DFT results

CaNb3O8 (Cm) was studied in PBEsol+U (remark: signs depend on the cell's orientation), where its piezoelectric matrix element e11 (stress-charge form) equals 0.51 C m⁻², its piezoelectric matrix element e12 (stress-charge form) equals 0.11 C m⁻², its piezoelectric matrix element e13 (stress-charge form) equals 0.59 C m⁻², its piezoelectric matrix element e15 (stress-charge form) equals -0.21 C m⁻², its piezoelectric matrix element e24 (stress-charge form) equals -1.48 C m⁻² and its piezoelectric matrix element e26 (stress-charge form) equals 0.18 C m⁻².
CaSc2HfS6 (R3) was studied in r²SCAN (remark: signs depend on the cell's orientation), where its piezoelectric matrix element e11 (stress-charge form) equals -0.20 C m⁻², its piezoelectric matrix element e14 (stress-charge form) equals 0.07 C m⁻², its piezoelectric matrix element e15 (stress-charge form) equals -0.13 C m⁻², its piezoelectric matrix element e22 (stress-charge form) equals -0.05 C m⁻², its piezoelectric matrix element e31 (stress-charge form) equals -0.07 C m⁻² and its piezoelectric matrix element e33 (stress-charge form) equals 0.15 C m⁻².
orthorhombic O2Te (Ima2) was studied in r²SCAN (remark: signs depend on the cell's orientation), where its piezoelectric matrix element e15 (stress-charge form) equals -0.98 C m⁻², its piezoelectric matrix element e24 (stress-charge form) equals -0.35 C m⁻², its piezoelectric matrix element e31 (stress-charge form) equals 0.14 C m⁻², its piezoelectric matrix element e32 (stress-charge form) equals 0.17 C m⁻² and its piezoelectric matrix element e33 (stress-charge form) equals 0.36 C m⁻².
monoclinic CrSe4TiV (Cm) was studied in r2SCAN and PBEsol+U (remark: signs depend on the cell's orientation), where its piezoelectric matrix element e11 (stress-charge form) equals 0.06 C m⁻², its piezoelectric matrix element e12 (stress-charge form) equals 0.18 C m⁻², its piezoelectric matrix element e13 (stress-charge form) equals 0.28 C m⁻², its piezoelectric matrix element e15 (stress-charge form) equals -0.07 C m⁻², its piezoelectric matrix element e24 (stress-charge form) equals 0.14 C m⁻² and its piezoelectric matrix element e26 (stress-charge form) equals 0.07 C m⁻².